First-principles data

* tetragonal SrWO4, carriers: electrons: full matrix elements in PBEsol, on HSE06's bands electron mobility from full matrix elements 2 cm²/(V s)
* orthorhombic MgCd2S3 (Cmc2_1, orthorhombic): full matrix elements in PBEsol, on HSE06's bands electron mobility from full matrix elements 260 cm²/(V s), hole mobility from full matrix elements 17 cm²/(V s)